hexagonal GdZnTl (P6_3/mmc), (10-11) face, top layer half a plane of Gd, then Zn
functional: DFT-r2SCAN
surface relaxation Δz of the outer Gd atoms (relative to the slab center, outward positive): -0.23 Å

KCdZn2(BO3)2F (P-31c), at 300 K
functional: DFT-r2SCAN
median heat-carrier speed: 2.7 km s⁻¹

Ag3PO4 (P-43n), (100) surface, ending in half a plane of Ag over 2 O
functional: DFT-r2SCAN
surface relaxation Δz of the outer Ag atoms (relative to the slab center, outward positive): -0.41 Å

orthorhombic Ca2Cu3Ge5 (Ibam)
functional: DFT-r2SCAN
PDOS(EF) of calcium 3d orbitals per eV per atom of Ca: 0.16
PDOS(EF) of copper 3d orbitals per eV per atom of Cu: 0.090
PDOS(EF) of germanium 4s orbitals per eV per atom of Ge: 0.036
PDOS(EF) of germanium 4p orbitals per eV per atom of Ge: 0.26